Computed values

crystal  symmetry  functional  result
Zn2Ni(BF4)2F6  P-3  r2SCAN+rVV10  conventional cell volume (Z = 1) 212.0 Å³
GaPtPdTi  F-43m, #216  MACE-MPA-0 (machine-learned potential)  conventional cell volume 247.2 Å³; number of atoms in the cell 16
AgCd3  I4/mmm  r2SCAN meta-GGA  conventional cell volume (8 atoms) 158.9 Å³; volume per atom 19.86 Å³
In4Au3Co  P-3m1, #164  DFT (PBEsol)  conventional cell volume 164.4 Å³; number of formula units Z 1
PtRbCsC2  P3m1, #156  DFT (PBEsol)  conventional cell volume 135.1 Å³; number of atoms in the cell 5
Na3AlH6 (sodium aluminum hexahydride)  P2_1/c, #14  r2SCAN meta-GGA  conventional cell volume 223.2 Å³; number of atoms in the cell 20
Al4NiRu  R-3m, #166  DFT (PBE)  conventional cell volume (hexagonal axes, 18 atoms) 291.1 Å³
Ti4Mn3LaO12  Im-3, #204  r2SCAN meta-GGA  conventional cell volume (Z = 2) 432.8 Å³
Ca2AgAuO4  C2/m  r2SCAN meta-GGA  conventional cell volume (Z = 2) 219.7 Å³; volume per atom 13.73 Å³
Ge2GaSb3Se8  C222, #21  DFT (PBEsol)  conventional cell volume (28 atoms) 679.1 Å³
Ga2ZnSeS3  Cm, #8  HISS+SOC  conventional cell volume (Z = 2) 300.2 Å³
Pt (platinum)  -  r2SCAN meta-GGA  conventional cell volume 61.16 Å³; number of atoms in the cell 4; volume per atom 15.29 Å³